Simulation summary

compound	space group	method	result
ZrTiSi	P4/nmm	r²SCAN	states at the Fermi level per eV per atom of its element (Zr 4d) 0.61; states at the Fermi level per eV per atom of its element (Ti 3d) 0.60; states at the Fermi level per eV per atom of its element (Si 3p) 0.11
rhombohedral Fe₉Mo₂Nb	R-3m	r²SCAN	states at the Fermi level per eV per atom of its element (Nb 4d) 1.24; states at the Fermi level per eV per atom of its element (Mo 4d) 1.10; states at the Fermi level per eV per atom of its element (Fe 3d) 0.58
orthorhombic AcAsO₂Ti	Cmcm	r²SCAN	states at the Fermi level per eV per atom of its element (Ac 6d) 0.001; states at the Fermi level per eV per atom of its element (Ac 5f) 0.001; states at the Fermi level per eV per atom of its element (Ti 3d) 0.018; states at the Fermi level per eV per atom of its element (As 4s) 0.00; states at the Fermi level per eV per atom of its element (As 4p) 0.031; states at the Fermi level per eV per atom of its element (O 2p) 0.002
orthorhombic Eu₂LaPb₃Pt₃	Amm2	r²SCAN	states at the Fermi level per eV per atom of its element (Pb 6p) 0.66
orthorhombic Ba₂BiSnTe₅	Cmc2₁	r2SCAN+rVV10	states at the Fermi level per eV per atom of its element (Te 5p) 0.20
Sc5CoIr4	P4/mmm	r²SCAN	states at the Fermi level per eV per atom of its element (Sc 3d) 0.13; states at the Fermi level per eV per atom of its element (Co 3d) 0.18; states at the Fermi level per eV per atom of its element (Ir 5d) 0.15
monoclinic CuFeMnTe₃	P2₁/m	r2SCAN+rVV10	states at the Fermi level per eV per atom of its element (Cu 3d) 0.23; states at the Fermi level per eV per atom of its element (Mn 3d) 0.22; states at the Fermi level per eV per atom of its element (Fe 3d) 0.30; states at the Fermi level per eV per atom of its element (Te 5s) 0.005; states at the Fermi level per eV per atom of its element (Te 5p) 0.39
Ca3MnNi8	R3m	r²SCAN	states at the Fermi level per eV per atom of its element (Ca 3d) 0.21; states at the Fermi level per eV per atom of its element (Mn 3d) 0.18; states at the Fermi level per eV per atom of its element (Ni 3d) 0.68
hexagonal Nb₄S₈Ta	P6₃/mmc	r²SCAN	states at the Fermi level per eV per atom of its element (Ta 5d) 1.79; states at the Fermi level per eV per atom of its element (Nb 4d) 0.22; states at the Fermi level per eV per atom of its element (S 3p) 0.060
trigonal CdCl₂EuH₂O₂	P3m1	r²SCAN	states at the Fermi level per eV per atom of its element (Eu 5d) 0.040; states at the Fermi level per eV per atom of its element (Eu 4f) 2.26; states at the Fermi level per eV per atom of its element (Cd 4d) 0.00; states at the Fermi level per eV per atom of its element (O 2p) 0.015; states at the Fermi level per eV per atom of its element (H 1s) 0.003; states at the Fermi level per eV per atom of its element (Cl 3p) 0.018
hexagonal Bi₂IrZr₆	P-62m	r²SCAN	states at the Fermi level per eV per atom of its element (Zr 4d) 0.75; states at the Fermi level per eV per atom of its element (Ir 5d) 0.30; states at the Fermi level per eV per atom of its element (Bi 6s) 0.005; states at the Fermi level per eV per atom of its element (Bi 6p) 0.052
cubic AgAuMnZn	F-43m	r²SCAN	states at the Fermi level per eV per atom of its element (Mn 3d) 0.45; states at the Fermi level per eV per atom of its element (Ag 4d) 0.042; states at the Fermi level per eV per atom of its element (Au 5d) 0.062; states at the Fermi level per eV per atom of its element (Zn 3d) 0.005
tetragonal Ba₂GePd₃Sn₄	P-4m2	r²SCAN	states at the Fermi level per eV per atom of its element (Ba 5d) 0.48; states at the Fermi level per eV per atom of its element (Pd 4d) 0.23; states at the Fermi level per eV per atom of its element (Sn 5s) 0.054; states at the Fermi level per eV per atom of its element (Sn 5p) 0.48; states at the Fermi level per eV per atom of its element (Ge 4s) 0.073; states at the Fermi level per eV per atom of its element (Ge 4p) 0.27
orthorhombic Ag₂Al₂Au₇	Imm2	r²SCAN	states at the Fermi level per eV per atom of its element (Ag 4d) 0.042; states at the Fermi level per eV per atom of its element (Au 5d) 0.077; states at the Fermi level per eV per atom of its element (Al 3p) 0.36
cubic AgRuY₄	F-43m	r²SCAN	states at the Fermi level per eV per atom of its element (Y 4d) 1.45; states at the Fermi level per eV per atom of its element (Ru 4d) 0.45; states at the Fermi level per eV per atom of its element (Ag 4d) 0.064
monoclinic Al₁₂Mg₁₆Mn	Cm	r²SCAN	states at the Fermi level per eV per atom of its element (Mn 3d) 0.69; states at the Fermi level per eV per atom of its element (Al 3p) 0.28